With DFT-r2SCAN, we obtain for Nb4Sn2CN (P-3m1) an imaginary part of the interband dielectric function at 0.5 eV of 83, an imaginary part of the interband dielectric function at 0.75 eV of 41, an imaginary part of the interband dielectric function at 1 eV of 35, an imaginary part of the interband dielectric function at 1.25 eV of 29, an imaginary part of the interband dielectric function at 1.5 eV of 27 and an imaginary part of the interband dielectric function at 2 eV of 16.

Calculations on CaLa2Au (P4mm) with DFT-r2SCAN yield a ρλ along the worst axis of 34.7 ×10⁻¹⁶ Ω m².

With r2SCAN with HSE06 band edges, we obtain for Cr replacing Be in chalcopyrite BeSiAs2 (under the most favorable growth conditions for the defect) a formation energy for E_F in the middle of the band gap of 1.50 eV.

Calculations on MgRuTeO6 (P42nm) with DFT-r2SCAN yield a band gap pressure coefficient of 0.0 meV/GPa, a calculated change in band gap per unit volumetric strain of 0.00 eV, a calculated change in the smallest direct energy gap per unit volumetric strain of -0.14 eV, a d ln M/d ln V of 0.22 and a bulk modulus (K) of 195 GPa.

With DFT-r2SCAN, we obtain for Mg8Cu (I4/mmm) a density of states at the Fermi level of 0.39 per eV per atom.

With r2SCAN+rVV10, we obtain for amorphous 50Ta2O5-35Nb2O5-15La2O3 (mol%) (remark: a learned potential made the glass; this method failed its lab check; its conductivities tend to be low) an AF thermal conductivity at 100 K of 0.345 W/mK, an AF thermal conductivity at 150 K of 0.463 W/mK, an AF thermal conductivity at 200 K of 0.548 W/mK, an AF thermal conductivity at 250 K of 0.610 W/mK, an AF thermal conductivity at 400 K of 0.715 W/mK and an AF thermal conductivity at 500 K of 0.750 W/mK.

With TM, we obtain for TaCrB4 (P6/mmm) an electronic density of states near the Fermi level (within about 0.2 eV) of 0.321 states/eV per atom, a DOS spin polarization near E_F of 23.81 % and a largest atomic spin magnetic moment of 1.955 μ_B.

Calculations on TiNbO4 (C2/m) with r2SCAN+U yield a net magnetization of 0.00 μB per atom.